Simulation summary

hexagonal close-packed Pb was studied in LDA, where its unit-cell volume equals 57.73 Å³ and its number of atoms in the cell equals 2. Within r²SCAN, Mn₃PtSi₄ (R3, No. 146) is found to have a unit-cell volume (hexagonal axes, Z = 3) of 300.7 Å³. NASICON-type MnO₂₄P₆Ti₄ was studied in r2SCAN+U, where its unit-cell volume (hexagonal axes, Z = 3) equals 1339 Å³ and its volume per atom equals 12.75 Å³. Within PET-OMat-S (machine-learned potential), Cd₄S₃Se₄Sn₃ (R3m, No. 160) is found to have a unit-cell volume (hexagonal axes, 42 atoms) of 1015 Å³ and a volume per atom of 24.16 Å³. CSe₂Sn₆ (C2/m, No. 12) was studied in PET-OMat-S (machine-learned potential), where its unit-cell volume equals 460.1 Å³, its number of formula units Z equals 2 and its volume per atom equals 25.56 Å³. Within HSE06, PtRb₂Se₂ (Immm, No. 71) is found to have a unit-cell volume (10 atoms) of 297.8 Å³. Within vdW-DF-C09, Al₂BaPtZn (I4mm, No. 107) is found to have a unit-cell volume of 213.7 Å³ and a number of formula units Z of 2. Within r2SCAN+D3(BJ)-ATM, Au2InGaO4 (Pmma) is found to have a unit-cell volume of 212.0 Å³, a number of formula units Z of 2 and a volume per atom of 13.25 Å³.